MACE-MPA-0 (machine-learned potential) gives nickel carbide (Ni₂C) in I4/mcm a cell volume (Z = 4) of 105.0 Å³.
r2SCAN+rVV10 predicts that cesium scandium telluride (CsScTe₄) in C2/c has a cell volume of 900.2 Å³, a number of formula units Z of 4 and a volume per atom of 37.51 Å³.
r²SCAN predicts that W(NH3)O3 in Cm has a cell volume (Z = 2) of 160.6 Å³.
optB88-vdW predicts that SrAs₂Se₂S₂ in P1 has a cell volume (Z = 1) of 196.6 Å³.
PET-MAD-S 1.6 (machine-learned potential) predicts that lithium lanthanum copper phosphide (LiLaCu₂P₂) in P3̄m1 has a cell volume of 96.90 Å³ and a number of atoms in the cell of 6.
PBEsol predicts that barium tin zirconium oxide (BaSnZr₂O₆) in Amm2 has a cell volume (20 atoms) of 291.0 Å³.
PET-OMAD-S (machine-learned potential) gives Nb₂TaSi₂Ge₄ in P1 a cell volume (Z = 1) of 138.2 Å³.
r2SCAN+rVV10 predicts that Ni3GaTe2 in P63/mmc has a cell volume (Z = 2) of 196.1 Å³.